Crystal	Symmetry	Method	Result
ZnBaOTe	#160	rev-vdW-DF2	unit cell volume (hexagonal axes, 12 atoms) 309.6 Å³
ordered AgSn₁.₅Ge₀.₅Te₃	#12	PBEsol	unit cell volume 646.5 Å³; number of atoms in the cell 24; volume per atom 26.94 Å³
AgY₂LiS₄	#12	r2SCAN	unit cell volume 334.9 Å³; number of atoms in the cell 16
CoGe	Pnma	r2SCAN	unit cell volume 104.5 Å³; number of atoms in the cell 8
ScYGe₂O₇	#5	r2SCAN	unit cell volume (22 atoms) 288.2 Å³
pyrite-type OsS2	Pa-3	PBE	unit cell volume 181.8 Å³; number of formula units Z 4
CaRbCsH₄	#107	PBEsol+D3(BJ)	unit cell volume 283.7 Å³; number of atoms in the cell 14
VZrHfS₆	#146	r2SCAN+D3(BJ)	unit cell volume (hexagonal axes, Z = 3) 558.3 Å³
Cs2BaClI3	Immm	r2SCAN	unit cell volume (14 atoms) 787.6 Å³
TiTaSi₂	#65	PBE	unit cell volume 123.0 Å³; number of formula units Z 2
TaW₂	#139	PBE	unit cell volume (Z = 2) 99.73 Å³
ZnSc₂Zr₃	#123	r2SCAN+SOC	unit cell volume (Z = 1) 131.9 Å³; volume per atom 21.98 Å³